Calculated properties

## Ag2CdGeSe4 in I-4, #82
PBEsol results
remark: doubtful
lattice thermal conductivity (κxx + κyy + κzz)/3 at 300 K: 0.739 W/m-K
300 K lattice thermal conductivity (LTC) transverse to the c axis: 0.724 W/m-K
lattice contribution to the c-axis thermal conductivity at 300 K: 0.770 W/m-K
directionally averaged lattice thermal conductivity at 300 K without isotope scattering: 0.742 W/m-K

## YPdGa2 in R-3m, #166
MACE-MPA-0 (machine-learned potential) results
lowest Γ-point phonon frequency excluding acoustic modes (imaginary reported as negative): 87.30 1/cm

## Ga3AlP4 in I-42m
r²SCAN results
DOS effective mass md* of the conduction band: 1.3 m_e
effective DOS Nc (T = 300 K): 3.5e+19 cm⁻³
energy separation between the two lowest conduction bands: 0.00 eV
hole effective mass mp*: 0.46 m_e
density-of-states mass md* for holes: 1.5 m_e
effective density of states in the valence band at 300 K: 4.6e+19 cm⁻³

## Sb2S3 in R-3m
r²SCAN+rVV10 results
shortest Sb–S distance: 2.66 Å